DFT results

When Au3 Ge1 P7 [No. 11] is calculated with r²SCAN, the formation energy relative to the convex hull is 23 meV per atom, the cohesion energy is 3.55 eV atom⁻¹, the D(E<sub>F</sub>) is 0.07 per eV per atom, the band value of the electronic specific heat coefficient is 1.9 mJ/(mol K²), the ρ<sub>calc</sub> is 7.14 g/cm³ and the energy of formation including the spin-orbit interaction is -0.115 eV atom⁻¹.

When C1 N1 Ti2 [No. 166] is calculated with r²SCAN, the formation energy relative to the convex hull is 8 meV per atom, the cohesion energy is 6.94 eV atom⁻¹, the D(E<sub>F</sub>) is 0.33 per eV per atom, the band value of the electronic specific heat coefficient is 3.12 mJ/(mol K²) and the ρ<sub>calc</sub> is 5.16 g/cm³.

When TiPdAl2 [P4/mmm] is calculated with r²SCAN, the formation energy relative to the convex hull is 62 meV per atom, the cohesion energy is 4.63 eV atom⁻¹, the D(E<sub>F</sub>) is 0.50 per eV per atom, the band value of the electronic specific heat coefficient is 4.72 mJ/(mol K²) and the ρ<sub>calc</sub> is 5.71 g/cm³.

When Cu2 Pd5 Sb1 Sr2 [No. 127] is calculated with r²SCAN, the formation energy relative to the convex hull is 47 meV per atom, the cohesion energy is 3.97 eV atom⁻¹, the D(E<sub>F</sub>) is 0.19 per eV per atom, the band value of the electronic specific heat coefficient is 4.5 mJ/(mol K²), the ρ<sub>calc</sub> is 8.67 g/cm³ and the energy of formation including the spin-orbit interaction is -0.524 eV atom⁻¹.